{"formula": "LiScSn₂", "sg": "#63", "xc": "r2SCAN meta-GGA", "magnetization M [μ_B/atom]": 0.00}
{"formula": "BaNbO₃(100)/CuAl(001)", "xc": "r2SCAN+rVV10", "interfacial work of separation [J/m^2]": 2.17, "minimum interfacial distance [Å]": 1.98, "ΔΦ (BaNbO₃ relative to CuAl) [eV]": -2.14}
{"formula": "C₉H₁₀N₄S₂", "sg": "#2", "case": "C vacancy, 2i site at (0.09, 0.72, 0.44), in equilibrium with the host's decomposition products", "xc": "r2SCAN+rVV10 with HSE06 band edges", "formation energy in the 0 charge state with the Fermi level at the valence band maximum [eV]": 0.48, "formation energy in the -1 charge state with the Fermi level at the valence band maximum [eV]": 3.26, "formation energy in the -2 charge state with the Fermi level at the valence band maximum [eV]": 8.20}
{"formula": "Fe2Pt2O7", "sg": "Fd-3m", "xc": "r2SCAN+U", "vibrational free energy at 50 K [meV per atom]": 72, "vibrational free energy at 100 K [meV per atom]": 71, "vibrational free energy at 200 K [meV per atom]": 63, "vibrational free energy at 298 K [meV per atom]": 48, "vibrational free energy at 600 K [meV per atom]": -33, "vibrational free energy at 1000 K [meV per atom]": -195}
{"formula": "Ba₃MgNb₂O₉", "sg": "#164", "xc": "r2SCAN meta-GGA", "shear modulus μ [GPa]": 88, "elastic modulus [GPa]": 218}
{"formula": "AgAuZn₄", "sg": "#12", "xc": "r2SCAN meta-GGA", "mean Ag Bader volume [Å³]": 17.1, "mean Au Bader volume [Å³]": 19.8, "mean Zn Bader volume [Å³]": 13.5}
{"formula": "CaO", "sg": "#194", "xc": "r2SCAN meta-GGA", "hole effective mass in the ab plane [mₑ]": 3.0, "hole effective mass along [001] [mₑ]": 0.53}
{"formula": "Sc₃Ta₂S₁₀", "sg": "#2", "xc": "r2SCAN+D4", "magnetization M [μ_B/atom]": 0.00}